Calculated properties

Crystal	Symmetry	Case	Functional	Remark	Result
Tl$_6$SBr$_4$	P4/mnc	-	r2SCAN+rVV10	-	phonon cut-off frequency ν$_{max}$ 228 cm⁻¹; frequency of the uppermost LO branch as q → 0 221 cm⁻¹; average phonon wavenumber 69 cm⁻¹; Debye temperature θ$_D$ from the average phonon frequency 132 K; largest phonon DOS gap 66 cm⁻¹; ZPVE 12.8 meV/atom
film of BiS$_2$(10$\bar{1}$) [C2/m] on In$_4$Se$_3$(010) [Pnnm]	-	-	r2SCAN+rVV10 with HSE06 band edges	-	valence band offset (BiS$_2$ relative to In$_4$Se$_3$) -0.923 eV; conduction band offset (BiS$_2$ relative to In$_4$Se$_3$) -0.120 eV
Cu$_2$ZrTe$_2$Se	C2/m	-	HSE06 + spin-orbit coupling	-	thermoelectric power of the undoped crystal along its lowest-resistivity direction at 300 K 368 uV/K; thermoelectric power of the undoped crystal along its lowest-resistivity direction at 600 K 140 uV/K; thermoelectric power of the undoped crystal along its lowest-resistivity direction at 900 K 78 uV/K; intrinsic Seebeck coefficient along the second most conductive axis at 300 K 813 uV/K; intrinsic Seebeck coefficient along the second most conductive axis at 600 K 440 uV/K; intrinsic Seebeck coefficient along the second most conductive axis at 900 K 324 uV/K
Sr$_3$PtIn$_3$	C2/m	-	r²SCAN	-	shear modulus μ 17.0 GPa; elastic modulus (E) 44.2 GPa; Poisson coefficient 0.30; ρ$_{calc}$ 6.13 g/cm3; bulk modulus of elasticity 37.2 GPa; universal anisotropic index 1.4
BaLa2Mn3O9	P-3c1	-	HSE	-	computed energy band gap 0.00 eV
I4/mmm TiAl3(001) on P4/nmm TmOI(001)	-	-	r2SCAN+rVV10	this method failed a lab check: work of separation	interface separation energy 0.678 J/m²
(013)-oriented W$_2$BeB surface	Amm2	-	r²SCAN	-	surface energy per unit area 3.59 J/m²
Zr6NiAu2	P-62m	-	r²SCAN	-	N(E$_F$) with SOC 1.28 per eV per atom
CaRuP	P4/nmm	-	r²SCAN	-	Ca-3d N(E$_F$) per eV per Ca atom 0.75; Ru-4d N(E$_F$) per eV per Ru atom 0.60; P-3p N(E$_F$) per eV per P atom 0.23
AlInO$_2$	I4mm	+2% uniaxial strain along [110], other dimensions held	r2SCAN+D4	-	lowest zone-centre optic mode frequency (negative when imaginary) 202.7 cm⁻¹; ε$_∞$ (isotropic average) 4.446; mean long-wavelength refractive index 2.108
MnCo$_5$Pd$_2$	I4/mmm	-	r²SCAN	-	net magnetic moment μ 1.76 μB per atom
Co2Zn2Ga	P4/mbm	-	r2SCAN + spin-orbit coupling	-	Co orbital moment for magnetization along the c axis 0.050 μB; m$_L$(Co) with spins along the a direction 0.056 μB
Pd$_7$SnSi$_2$	I4/mmm	-	r²SCAN	-	zz component of the Sn electric-field-gradient tensor in its principal axis system -0.86 ×10²¹ V/m²; η of the EFG at Sn 0.00; zz component of the Si electric-field-gradient tensor in its principal axis system -0.25 ×10²¹ V/m²; η of the EFG at Si 0.00
Ag2ZnSiS4	Pmn21	holes	r2SCAN + spin-orbit coupling	-	maximum PF/τ at 300 K 9.1 ×10¹⁰ W/(m K² s); maximum PF/τ at 600 K 22 ×10¹⁰ W/(m K² s); maximum PF/τ at 900 K 30 ×10¹⁰ W/(m K² s)
Ta5WRu4	P4/mmm	(110) surface, 6.8 Å film	r²SCAN	-	nearest-neighbor distance averaged over all atoms 2.657 angstrom; slab thickness d between the centres of the outermost atoms 4.552 angstrom; separation of the closest pair of atoms 2.563 angstrom
Sr$_3$Ta$_6$Si$_4$O$_{26}$	P$\bar{6}$2m	substitutional Ti on the Ta site (Ti$_\text{Ta}$)	r2SCAN with HSE06 band edges	-	(-/0) CTL above the VBM 1.30 eV; (-/0) CTL below the CBM 3.41 eV
MgHgS$_2$	P3m1	-	r²SCAN	-	ρ$_{calc}$ 5.54 g/cm3
BaSb$_2$S$_4$	P2$_1$/c	-	r2SCAN+rVV10 shifted to the HSE06 gap	-	principal index of refraction at λ = 589 nm with vibration direction 36° from c 3.02; n (E ∥ b, λ = 589 nm) 3.10; n (λ = 589 nm, E at 25° to a) 3.57
B3MnMo	Cmcm, no. 63	-	r2SCAN + spin-orbit coupling	-	Mo orbital moment for magnetization along the c axis -0.003 μB; m$_L$(Mo) with spins along the a direction -0.002 μB
BaCaAg2Zn2	P-3m1	-	GGA-PBEsol	-	bulk modulus K 42 GPa
CaHfSb	P4/nmm	121Sb Mössbauer spectrum	r2SCAN+rVV10	-	chemical isomer shift of antimony with respect to InSb 2.02 mm/s; quadrupolar coupling constant at the Sb nucleus -0.95 mm/s; zz component of the Sb electric-field-gradient tensor in its principal axis system 2.16 ×10²¹ V/m²; η of the EFG at Sb 0.00
Mg$_2$Ag$_5$Ga$_5$	C2/m	-	r²SCAN	-	free-carrier plasma frequency 6.77 eV; rms band velocity at the Fermi level 9.71 ×10⁵ m/s; bulk resistivity × electron mean free path 11.1 ×10⁻¹⁶ Ω m²; smallest principal plasma frequency 6.14 eV; maximum plasma energy ħω_p 7.25 eV; figure of merit ρλ along the optimal transport axis 10.3 ×10⁻¹⁶ Ω m²
Pb4Hf3O10	I4/mmm	-	mBJ	-	electron effective mass m* 0.48 m₀
Ti$_2$Al$_{0.5}$In$_{0.5}$C	P6$_3$/mmc	random mixed crystal	r²SCAN	-	ΔH$_{mix}$ 4.7 meV/atom; enthalpic interaction parameter 0.075 eV per shared site; ρ$_{calc}$ 5.14 g/cm3; (V − V$_{Vegard}$)/V$_{Vegard}$ 0.0 %